Compound	Symmetry	Case	Functional	Full width at half height of the defect luminescence band at 300 K [eV]	Huang–Rhys parameter S of the defect center
Sc2S3	#70	Cu substituting for Sc (Cu_Sc)	the study of a defect (r2SCAN, along one configuration coordinate)	0.35	12.9